compound & symmetry & theory & result \\
\hline
LiOH & P-3m1 & r²SCAN+rVV10 & unit cell volume 51.54 Å³; number of atoms in the cell 6; volume per atom 8.590 Å³ \\
HgPbSSe & P3m1 & rev-vdW-DF2 & unit cell volume 131.0 Å³; number of formula units Z 1 \\
SrPt & Fm-3m & r2SCAN & volume of the conventional unit cell 228.9 Å³; number of formula units Z 4 \\
β-Si3N4 & P63/m & r2SCAN & unit cell volume 145.6 Å³; number of formula units Z 2 \\
ScVInC & P-6m2 & PBEsol & volume of the unit cell 120.2 Å³; number of formula units Z 2 \\
Ba4OSe2S & Imma & r²SCAN+rVV10 & cell volume 997.4 Å³; number of formula units Z 4; volume per atom 31.17 Å³ \\
MgMoTeO6 & P2_12_12 & r²SCAN+rVV10 & volume of the unit cell 232.6 Å³; number of atoms in the cell 18; volume per atom 12.92 Å³ \\
ZnTaAsO6 & P2/m & r2SCAN & unit cell volume (Z = 2) 194.8 Å³; volume per atom 10.82 Å³ \\
BiInO2F2 & Pbcm & r²SCAN+rVV10 & unit cell volume 325.0 Å³; number of formula units Z 4 \\
rock-salt AgF & - & PBE0 & cell volume V 124.4 Å³; number of formula units Z 4 \\
Cs4Na3LiSi2O8 & P1 & MACE-MPA-0 (machine-learned potential) & volume of the unit cell 333.9 Å³; number of formula units Z 1; volume per atom 18.55 Å³ \\
Fe4CuAl5 & P4/mmm & r2SCAN & cell volume 123.8 Å³; number of atoms in the cell 10 \\